Computed values

## aluminate sodalite Ca4Al6O12Te, p-type transport
r2SCAN with spin–orbit coupling results
remark: The holes are so heavy that they may hop rather than move in bands, which the calculation assumes
Seebeck coefficient at 600 K and a carrier concentration of 1e+18 cm⁻³: 787 μV/K
Seebeck coefficient at 600 K and a carrier concentration of 1e+19 cm⁻³: 589 μV/K
Seebeck coefficient at 600 K and a carrier concentration of 1e+20 cm⁻³: 390 μV/K
Seebeck coefficient at 600 K and a carrier concentration of 1e+21 cm⁻³: 184 μV/K